Calculations on rhombohedral CSe2V2 [R-3m] with r2SCAN+rVV10 yield a layer work function of 5.14 eV, a layer thickness between outermost nuclei of 5.53 Å, a layer strain when freed of 0.0 %, a layer spacing in the crystal of 8.98 Å and a shortest contact between layers of 3.88 Å.